{"compound": "Y₃RhGe₂", "space_group": "#62", "method": "r²SCAN", "remark": "the magnetic order is undecided", "magnetic moment per formula unit [μB]": 0.37}
{"compound": "LiSb₃O₈", "space_group": "#14", "method": "r²SCAN", "magnetic moment per formula unit [μB]": 0.00}
{"compound": "CdAlAsSe", "space_group": "#160", "method": "HSE", "magnetic moment per formula unit [μB]": 0.00}
{"compound": "SbNOF₆", "space_group": "#205", "method": "r2SCAN+rVV10", "magnetic moment per formula unit [μB]": 0.00}
{"compound": "CaCu₂O₄", "space_group": "#57", "method": "r2SCAN+U", "magnetic moment per formula unit [μB]": 0.00}
{"compound": "La₄YTe₇", "space_group": "#8", "method": "r2SCAN+rVV10", "magnetic moment per formula unit [μB]": 0.00}
{"compound": "MnPd₁₅Zn₄", "space_group": "#123", "method": "r²SCAN", "magnetic moment per formula unit [μB]": 5.22}
{"compound": "GaTiTeSeSCl", "space_group": "P-3m1", "method": "r2SCAN+D4", "magnetic moment per formula unit [μB]": 0.00}
{"compound": "Cs₃Cd₂VS₆", "space_group": "#15", "method": "r2SCAN+rVV10", "magnetic moment per formula unit [μB]": 0.00}
{"compound": "KPbMnBr₅", "space_group": "#15", "method": "r2SCAN+U+rVV10", "magnetic moment per formula unit [μB]": 0.00}
{"compound": "LiBe₂BS₄", "space_group": "#31", "method": "r²SCAN", "magnetic moment per formula unit [μB]": 0.00}
{"compound": "Na₂UTcO₆", "space_group": "#14", "method": "r2SCAN+U", "magnetic moment per formula unit [μB]": 0.00}
{"compound": "LiMgTeBr", "space_group": "#29", "method": "r2SCAN+rVV10", "magnetic moment per formula unit [μB]": 0.00}
{"compound": "TbZnSn", "space_group": "P63mc", "method": "r²SCAN", "remark": "4f moments left out", "magnetic moment per formula unit [μB]": 0.00}
{"compound": "RuSi₂O₆", "space_group": "#4", "method": "r²SCAN", "magnetic moment per formula unit [μB]": 0.00}
{"compound": "Gd₂W₄O₁₅", "space_group": "#14", "method": "r2SCAN+rVV10", "remark": "the magnetic order is undecided", "magnetic moment per formula unit [μB]": 0.00}
{"compound": "NbV₂S₆", "space_group": "#162", "method": "HSE06+D3(BJ)", "remark": "another spin order may be lower", "magnetic moment per formula unit [μB]": 3.00}
{"compound": "NaVWCl6", "space_group": "P312", "method": "r2SCAN+U+rVV10", "magnetic moment per formula unit [μB]": 0.00}
{"compound": "RhSn₁₁Ge₃SbO₃₂", "space_group": "#42", "method": "r²SCAN", "magnetic moment per formula unit [μB]": 0.00}
{"compound": "TiFe₃Al₂", "space_group": "#123", "method": "GGA-PBEsol", "remark": "another spin order may be lower", "magnetic moment per formula unit [μB]": 1.33}
{"compound": "BaHg2Tl2", "space_group": "P4/nmm", "method": "GGA-PBEsol", "magnetic moment per formula unit [μB]": 0.00}
{"compound": "Ba₂TaNb₄O₉", "space_group": "#123", "method": "r²SCAN", "magnetic moment per formula unit [μB]": 0.00}
{"compound": "WAlGe", "space_group": "P3212", "method": "r²SCAN", "magnetic moment per formula unit [μB]": 0.00}
{"compound": "Cu₃S₂", "space_group": "#2", "method": "r²SCAN", "magnetic moment per formula unit [μB]": 0.00}